Simulation summary

BaRh2GaSn (I4mm) by r²SCAN -> field gradient Vzz (Ba) -15.5 ×10²¹ V/m², field gradient's asymmetry (Ba) 0.00, quadrupole coupling size (Ba) 88.3 MHz, highest NQR line (Ba) 44.1 MHz, field gradient Vzz (Rh) 1.25 ×10²¹ V/m², field gradient's asymmetry (Rh) 0.22
Cu₄MnS₄ (I4̄2m) by r²SCAN -> magnetic moment 0.33 μB/atom
LaAgAu₄Ga₂ (R3̄m) by r²SCAN -> reflectance (450 nm) 60 %, reflectance (550 nm) 63 %, reflectance (633 nm) 68 %, reflectance (650 nm) 69 %
C₁₄H₁₀O₁₀ (P1̄) by r2SCAN+rVV10 -> hole mass (at 31° from [101]) 2.0 m_e, hole mass (at 7° from [10−1]) 7.7 m_e, hole mass (at 4° from the normal to the ac plane) 16 m_e